Calculated properties

r2SCAN+SOC predicts that BaAl2Te4 (P4/nbm) has a S_undoped(900 K) of -510 μV K⁻¹. DFT (r2SCAN) gives ScInTeO6 (P-31c) a Vzz at the Sc nucleus of 3.19 ×10²¹ V/m², an electric field gradient asymmetry η at the scandium nucleus of 0.00, an absolute value of the nuclear quadrupole coupling constant of scandium of 17.0 MHz, a highest zero-field quadrupole resonance frequency of the Sc nuclei of 3.64 MHz, a Vzz at the In nucleus of 0.99 ×10²¹ V/m² and an electric field gradient asymmetry η at the indium nucleus of 0.00. r2SCAN+rVV10 gives NiNSe (P2_1/c) an imaginary part of the dielectric constant due to interband transitions at 3 eV of 5.4 and an imaginary part of the dielectric constant due to interband transitions at 5 eV of 3.4. hybrid DFT (HSE06) gives Ba2CrO5 (C2/m) an optical permittivity ε_opt of 3.41, a refractive index of 1.85, a birefringence δ of 0.052, a below-bandgap Fresnel reflectance of 0.088 and an αel of 15.4 Å³ per formula unit. DFT (r2SCAN) predicts that Cu2MnSiS4(1 0 0) surface (I-42m) (5.3-Å-thick slab) has a surface formation energy of 0.58 J/m2. rVV10 predicts that Ta2CSe2 (R-3m) has a density of states within about 0.2 eV of the Fermi energy of 0.200 states/eV per atom. r2SCAN+rVV10 with HSE06 band edges gives the Cl_{S} defect in P2S7 (P2_1/c) (4e site at (0.45, 0.1, 0.62), most favorable growth conditions for the defect) a defect formation energy with EF halfway between the VBM and CBM of 1.11 eV. DFT (r2SCAN) gives Sr2PdZn4Ga3 (P-4m2) a CIELAB lightness L* of 83, an a* coordinate in CIELAB color space of -6, a CIELAB b* of 6 and a colour coordinate C* (CIELAB) of 9. r2SCAN+rVV10 predicts that the MoSi2(101) (I4/mmm)/Hf2Te(100) (C2/m) interface has a separation work of 2.23 J/m2, a shortest nearest-neighbour distance across the interface of 2.62 Å and an interfacial contact potential of 1.03 eV. r2SCAN+rVV10 gives CaAl2Br8 (C2/m) a ΔE(VB1–VB2) of 0.05 eV. DFT (r2SCAN) predicts that SrLaAl3O7 (Cmm2) (remark: signs depend on the cell's orientation) has a nonlinear optical coefficient d31 of 0.17 pm/V, a nonlinear optical coefficient d32 of -0.15 pm/V and a nonlinear optical coefficient d33 of -0.07 pm/V. DFT (r2SCAN) gives Sr3In2Si2 (Immm) an absorption cross section per unit volume of a small sphere in water from 400 to 700 nm of 12 μm²/μm³ and an absorption cross section per unit volume of a small sphere in water from 700 to 1350 nm of 5.3 μm²/μm³. DFT (r2SCAN) gives Tb3O2(SeO3)2Cl (Pnma) a B of 73.0 GPa. DFT (r2SCAN) gives PbCdO3 (Pnma) a V/N of 13.4 Å³ per atom. r2SCAN+rVV10 gives Na3V2Mn2H12(1 0 3) surface (P-4) a surface formation energy of 0.63 J/m2. DFT (r2SCAN) gives EuIrGe2 (Cmcm) an average phonon frequency of the Eu atoms of 86 cm-1, an average phonon frequency of the Ir atoms of 116 cm-1 and an average phonon frequency of the Ge atoms of 161 cm-1. DFT (r2SCAN) predicts that Pd6CuAl5 (Immm) has a wavelength at the reflectance minimum of 410 nm and a dip reflectance of 23 %. r2SCAN+rVV10 gives Rb2AgBrCl6 (I4/mmm) a density of states effective mass for electrons of 1.9 m0, a Nc at 300 K of 6.8e+19 cm^-3, an energy offset of the second conduction band from the first of 0.00 eV, a hole effective mass mp* of 0.16 m0, a hole density-of-states effective mass of 0.29 m0 and a valence band effective density of states Nv at 300 K of 3.9e+18 cm^-3. optB88-vdW gives ZrNbAs2 (P6_3mc) (remark: doubtful: it includes the strain energy of another functional's geometry) an E_form of -0.77 eV/atom. DFT (PBEsol) predicts that LuAl2Si2 (P-3m1) has a lowest q = 0 optical phonon frequency ν_opt (minus sign if imaginary) of 157.0 cm-1. r2SCAN+SOC gives electrons in Pd2GeO6 (C2/m) a Seebeck coefficient at 300 K and a carrier concentration of 1e+18 cm⁻³ of -509 μV K⁻¹, a Seebeck coefficient at 300 K and a carrier concentration of 1e+19 cm⁻³ of -314 μV K⁻¹, a Seebeck coefficient at 300 K and a carrier concentration of 1e+20 cm⁻³ of -142 μV K⁻¹ and a Seebeck coefficient at 300 K and a carrier concentration of 1e+21 cm⁻³ of -68 μV K⁻¹. hybrid DFT (HSE06) predicts that RbBC8 (P-62m) has a calculated electronic band gap of 0.63 eV. MACE-MPA-0 (machine-learned potential) predicts that D022 VAl3 (I4/mmm) (-0.8% uniaxial strain along [100]) has a lowest q = 0 optical phonon frequency ν_opt (minus sign if imaginary) of 196.9 cm-1. DFT (r2SCAN) gives Zr4ZnO2 (Cmcm) a Fermi-level DOS projected onto Zr 4d orbitals (per eV per Zr atom) of 0.60, a Fermi-level DOS projected onto Zn 3d orbitals (per eV per Zn atom) of 0.021 and a Fermi-level DOS projected onto O 2p orbitals (per eV per O atom) of 0.055. r2SCAN shifted to the HSE06 gap+SOC gives Ca2BiTaO6 (R-3) a refractive index at 589 nm (E ⊥ c) of 2.34 and a nc(589 nm) of 2.31. DFT (r2SCAN) predicts that Zr3MoN6 (Cmc2_1) has a calculated electronic band gap of 1.86 eV. r2SCAN+rVV10 predicts that CsLi2Br2Cl (Cmcm) has a calculated smallest direct gap of 5.49 eV. DFT-LDA predicts that NbCoP (P-62m) has a density of states within about 0.2 eV of the Fermi energy of 0.776 states/eV per atom. r2SCAN+U gives Cs2RbPuBr6 (P2_1/c) a magnetic moment per atom of 0.50 μ_B/atom. r2SCAN+SOC predicts that YCuOSe (P4/nmm) has an intrinsic conductivity normalised by the relaxation time τ at 900 K of 0.00015 ×10¹⁸ per Ω m s. DFT (PBEsol) gives the O_{F} defect in NiRhF6 (R-3) (4.17% O doping) (remark: doubtful: the moment doesn't fit the electron count, so bands are partly filled on this k-mesh) a density of states within about 0.4 eV of the Fermi energy of 0.690 states/eV per atom, a spin polarization near the Fermi level of -32.11 %, a total spin moment ms of the cell of 8.722 μB and a largest on-site spin moment of 1.733 μB. r2SCAN+rVV10 predicts that MgCdZn3Se5 (Imm2) has a harmonic average of the effective mass of holes over crystal directions of 0.350 m0.